AuAg3S2 in R32, No. 155 by r²SCAN => unit cell volume (hexagonal axes, Z = 3) 427.0 Å³
Ag2HgSnS3Se in Pm by SevenNet-0 (machine-learned potential) => unit cell volume (16 atoms) 430.2 Å³, volume per atom 26.89 Å³
Pt4TaBa2Si3 in P-4m2, No. 115 by PET-OMat-S (machine-learned potential) => unit cell volume (10 atoms) 205.0 Å³, volume per atom 20.50 Å³
1T-chromium ditelluride in P-3m1, No. 164 by vdW-DF-cx => conventional cell volume (3 atoms) 74.04 Å³
Au2PdHf in Pmmn, No. 59 by r²SCAN => unit cell volume 137.9 Å³, number of formula units Z 2
Gd3WO9B in P63, No. 173 by r²SCAN => volume of the conventional unit cell (Z = 2) 343.0 Å³
TiNbO4 in Pca21 by MACE-MPA-0 (machine-learned potential) => cell volume V (Z = 4) 286.3 Å³
L10 PdNi in P4/mmm, No. 123 by PBEsol (remark: doubtful) => unit cell volume (Z = 1) 25.33 Å³, volume per atom 12.67 Å³
In2SrBaO6 in Fm-3m, No. 225 by r²SCAN => unit cell volume 585.3 Å³, number of formula units Z 4, volume per atom 14.63 Å³
AlGa2P3 in P3m1, No. 156 by SevenNet-l3i5 (machine-learned potential) => volume of the conventional unit cell (6 atoms) 124.7 Å³
MoW2S6O3 in Cmmm, No. 65 by PBE => unit-cell volume 554.3 Å³, number of atoms in the cell 24
V12Si5O24 in C2 by r2SCAN+U => cell volume V (Z = 2) 837.2 Å³
Al2CdNi3 in P4/mmm, No. 123 by SG4 => unit-cell volume (Z = 1) 76.08 Å³
Ti2In6O13 in R-3, No. 148 by r²SCAN => cell volume (hexagonal axes, Z = 3) 871.3 Å³
CoScCrO4 in Imma by r²SCAN => unit cell volume (Z = 4) 308.0 Å³
Y5Se5S2 in C2/m, No. 12 by r2SCAN+rVV10 => unit cell volume (24 atoms) 593.8 Å³
TiTaC2 in P4/mmm by PBEsol => unit-cell volume (Z = 1) 41.98 Å³, volume per atom 10.50 Å³
ZnCu2Br4 in P-42m, No. 111 by PET-OMAD-S (machine-learned potential) => unit cell volume 170.2 Å³, number of formula units Z 1
In5P2AsN2 in Cm, No. 8 by r²SCAN => cell volume (Z = 2) 431.7 Å³
CdGa2S4 in Ama2 by PET-MAD-S 1.6 (machine-learned potential) => cell volume 643.1 Å³, number of atoms in the cell 28
ScYNa2S4 in P-3m1, No. 164 by PBEsol => unit cell volume (Z = 1) 169.0 Å³, volume per atom 21.12 Å³
Ba2AlTaO6 in P4/mmm by PBE => volume of the conventional unit cell 131.5 Å³, number of formula units Z 1
In3Zn2Y3 in Cmcm, No. 63 by r²SCAN => unit cell volume 763.5 Å³, number of atoms in the cell 32
Nb2NdPrO8 in I-4, No. 82 by r²SCAN => conventional cell volume 328.3 Å³, number of formula units Z 2